First-principles data

| Formula | Space group | Functional | Result |
|---|---|---|---|
| cubic SnTe | - | r2SCAN+rVV10 | interband part of Im ε(ω) at a photon energy of 3 eV 14; interband part of Im ε(ω) at a photon energy of 5 eV 1.9 |
| L12 Pt3Ti | - | r2SCAN | interband part of Im ε(ω) at a photon energy of 3 eV 33; interband part of Im ε(ω) at a photon energy of 5 eV 7.6 |
| CoIrRu | Imm2, #44 | r2SCAN | interband part of Im ε(ω) at a photon energy of 0.5 eV 102; interband part of Im ε(ω) at a photon energy of 0.75 eV 88; interband part of Im ε(ω) at a photon energy of 1 eV 70; interband part of Im ε(ω) at a photon energy of 1.25 eV 59; interband part of Im ε(ω) at a photon energy of 1.5 eV 53; interband part of Im ε(ω) at a photon energy of 2 eV 45 |
| Ba2CuF2Te2 | P-4m2, #115 | r2SCAN+rVV10 | interband part of Im ε(ω) at a photon energy of 3 eV 1.1; interband part of Im ε(ω) at a photon energy of 5 eV 7.0 |
| Ba2GaPd6Si | C2/m, #12 | r2SCAN | interband part of Im ε(ω) at a photon energy of 0.5 eV 44; interband part of Im ε(ω) at a photon energy of 0.75 eV 30; interband part of Im ε(ω) at a photon energy of 1 eV 19; interband part of Im ε(ω) at a photon energy of 1.25 eV 17; interband part of Im ε(ω) at a photon energy of 1.5 eV 18; interband part of Im ε(ω) at a photon energy of 2 eV 17 |
| Y2Pd6Si | R-3m | r2SCAN | interband part of Im ε(ω) at a photon energy of 0.5 eV 62; interband part of Im ε(ω) at a photon energy of 0.75 eV 29; interband part of Im ε(ω) at a photon energy of 1 eV 21; interband part of Im ε(ω) at a photon energy of 1.25 eV 20; interband part of Im ε(ω) at a photon energy of 1.5 eV 15; interband part of Im ε(ω) at a photon energy of 2 eV 22 |
| RhSi2YZn | I-4m2, #119 | r2SCAN | interband part of Im ε(ω) at a photon energy of 3 eV 13; interband part of Im ε(ω) at a photon energy of 5 eV 8.5 |
| Ga6Ir7Zr4 | Im-3m, #229 | r2SCAN | interband part of Im ε(ω) at a photon energy of 0.5 eV 33; interband part of Im ε(ω) at a photon energy of 0.75 eV 25; interband part of Im ε(ω) at a photon energy of 1 eV 22; interband part of Im ε(ω) at a photon energy of 1.25 eV 19; interband part of Im ε(ω) at a photon energy of 1.5 eV 15; interband part of Im ε(ω) at a photon energy of 2 eV 29 |
| NScY2Zn | P4/mmm, #123 | r2SCAN | interband part of Im ε(ω) at a photon energy of 3 eV 9.9; interband part of Im ε(ω) at a photon energy of 5 eV 5.1 |
| As2SeTeZr2 | Imm2, #44 | r2SCAN | interband part of Im ε(ω) at a photon energy of 0.5 eV 38; interband part of Im ε(ω) at a photon energy of 0.75 eV 23; interband part of Im ε(ω) at a photon energy of 1 eV 19; interband part of Im ε(ω) at a photon energy of 1.25 eV 19; interband part of Im ε(ω) at a photon energy of 1.5 eV 29; interband part of Im ε(ω) at a photon energy of 2 eV 14 |
| AlPd4Ti | C2/m, #12 | r2SCAN | interband part of Im ε(ω) at a photon energy of 0.5 eV 68; interband part of Im ε(ω) at a photon energy of 0.75 eV 43; interband part of Im ε(ω) at a photon energy of 1 eV 33; interband part of Im ε(ω) at a photon energy of 1.25 eV 24; interband part of Im ε(ω) at a photon energy of 1.5 eV 19; interband part of Im ε(ω) at a photon energy of 2 eV 20 |
| ScHf2Ag | Pmma | r2SCAN | interband part of Im ε(ω) at a photon energy of 0.5 eV 65; interband part of Im ε(ω) at a photon energy of 0.75 eV 54; interband part of Im ε(ω) at a photon energy of 1 eV 35; interband part of Im ε(ω) at a photon energy of 1.25 eV 26; interband part of Im ε(ω) at a photon energy of 1.5 eV 21; interband part of Im ε(ω) at a photon energy of 2 eV 21 |
| rock salt EuS | Fm-3m, #225 | r2SCAN+rVV10 | interband part of Im ε(ω) at a photon energy of 0.5 eV 11; interband part of Im ε(ω) at a photon energy of 0.75 eV 16; interband part of Im ε(ω) at a photon energy of 1 eV 9.9; interband part of Im ε(ω) at a photon energy of 1.25 eV 6.3; interband part of Im ε(ω) at a photon energy of 1.5 eV 4.6; interband part of Im ε(ω) at a photon energy of 2 eV 2.5 |
| CuGa4RuSc2 | Amm2, #38 | r2SCAN | interband part of Im ε(ω) at a photon energy of 3 eV 16; interband part of Im ε(ω) at a photon energy of 5 eV 9.8 |
| Pd6AgZn5 | Immm | r2SCAN | interband part of Im ε(ω) at a photon energy of 3 eV 9.5; interband part of Im ε(ω) at a photon energy of 5 eV 5.5 |
| V2Ru5Rh | I4/mmm | r2SCAN | interband part of Im ε(ω) at a photon energy of 3 eV 26; interband part of Im ε(ω) at a photon energy of 5 eV 7.7 |